{"compound": "Ga2 O6 Sn1 Sr1", "space_group": "R-3, no. 148", "method": "r2SCAN", "magnitude of e²qQ/h at the O site [MHz]": 2.31, "frequency of the uppermost O NQR line [MHz]": 0.666}
{"compound": "Al4 Ba1 Fe1", "space_group": "Pmma, no. 51", "method": "r2SCAN", "first-neighbor distance r(Fe–Al) [Å]": 2.35, "first-neighbor distance r(Ba–Al) [Å]": 3.43}
{"compound": "NiAsO4", "space_group": "I41md", "method": "r2SCAN+U and HSE06", "frequency of the strongest IR mode [cm^-1]": 528, "integrated IR intensity (strongest peak) [km/mol]": 1090, "summed IR intensity ΣI_IR [km/mol]": 4250, "largest ω_LO among the polar modes [cm^-1]": 784}
{"compound": "Ba2Pt2Ag", "space_group": "Immm", "method": "linear response in r2SCAN", "e-ph coupling parameter λ from the r²SCAN meta-GGA": 0.31}
{"compound": "Al1 Si4 Y4", "space_group": "C2/m, no. 12", "method": "r2SCAN", "Y 4d orbital occupancy per atom": 2.2, "mean energy of the filled yttrium 4d states measured from the Fermi level [eV]": -2.06, "Al 3p orbital occupancy per atom": 2.2, "mean energy of the filled aluminum 3p states measured from the Fermi level [eV]": -3.34, "Si 3p orbital occupancy per atom": 3.0, "mean energy of the filled silicon 3p states measured from the Fermi level [eV]": -2.98}
{"compound": "Bi1 O3 Y3", "space_group": "C2/m, no. 12", "system": "hole carriers", "method": "HSE06 + spin-orbit coupling", "600 K Seebeck coefficient when doped to 1e+18 carriers per cubic centimeter [μV K⁻¹]": 579, "600 K Seebeck coefficient when doped to 1e+19 carriers per cubic centimeter [μV K⁻¹]": 404, "600 K Seebeck coefficient when doped to 1e+20 carriers per cubic centimeter [μV K⁻¹]": 210, "600 K Seebeck coefficient when doped to 1e+21 carriers per cubic centimeter [μV K⁻¹]": 51}
{"compound": "CaZrTeO6", "space_group": "P312", "system": "N substituting for O, 1 in 18", "method": "HSE06", "substitution energy E_sub [eV]": 5.06}
{"compound": "C2 Cu5 S1", "space_group": "P1, no. 1", "system": "without spin polarization", "method": "r2SCAN", "ΔH_f [eV atom⁻¹]": 0.00}
{"compound": "Ca1 Fe1 La2 O6", "space_group": "P-1, no. 2", "method": "r2SCAN+U", "first-neighbor distance r(Fe–O) [Å]": 1.88, "first-neighbor distance r(Ca–O) [Å]": 2.24, "first-neighbor distance r(La–O) [Å]": 2.39}
{"compound": "Ba1 Br6 K1 Y1", "space_group": "P-31c, no. 163", "method": "r2SCAN+rVV10", "volume per atom [Å^3/atom]": 38.3}
{"compound": "Na6ZnSi2", "space_group": "C2/m", "method": "r2SCAN shifted to the HSE06 gap", "refractive index n for 589 nm light polarised at 42° to the c axis": 3.17, "n (λ = 589 nm, E at 32° to a)": 2.99, "index of refraction along b at a wavelength of 589 nm": 3.24}
{"compound": "F6 Sr1 V1", "space_group": "P-1, no. 2", "method": "r2SCAN+U", "T_C [K]": 1.2, "T_ord (mean field) [K]": 1.8, "Curie-Weiss temperature θ_CW [K]": 1.8, "magnon energy bandwidth [meV]": 1.8, "spin-wave stiffness coefficient [meV Å²]": 3.0, "exchange stiffness constant [pJ/m]": 0.01}
{"compound": "orthorhombic BiNbO4", "method": "PBEsol", "ΔH_f [eV atom⁻¹]": -2.17}
{"compound": "Mg1 Nd4 Ru1", "space_group": "F-43m, no. 216", "method": "r2SCAN", "wavelength at the reflectance minimum [nm]": 620, "reflectance at the dip [%]": 56}
{"compound": "Sc2P3N7", "space_group": "P-421m", "method": "HSE06", "calculated bandgap energy [eV]": 4.19}
{"compound": "Gd1 I1 Se1", "space_group": "Pmmn, no. 59", "method": "r2SCAN+rVV10", "abs(m_spin) on Gd (SOC) [μ_B]": 6.96}